Simulation summary

Q: What does a model fitted to full electron-phonon transport (PBEsol, on bands fitted to HSE06's, with spin-orbit coupling) give for CdBeSe₂ [I-42d] (carriers: holes)?
A: The best power factor with holes, as a mean over directions, by a model fitted to full matrix elements is 7.9 μW/(cm K²).